First-principles data

1. Ta2W5 (C2/m), +3% biaxial strain in the (001) plane, other dimensions held: CHGNet 0.3.0 (machine-learned potential) E_strained − E_unstrained 49.71 meV/atom, direction-averaged in-plane stress σ_ip (positive for tension) 14.39 GPa
2. (101)-oriented Cu2MgSnTe4 surface (I-42m), outermost layer a half-occupied layer of Mg, subsurface Te: r2SCAN+rVV10 surface energy per unit area 0.56 J m⁻²
3. (10-14)-oriented Ti2CN surface (R-3m): r²SCAN WF 3.41 eV
4. C6H6CuN2O4 (C2/c): HSE calculated direct gap E_g^dir 4.14 eV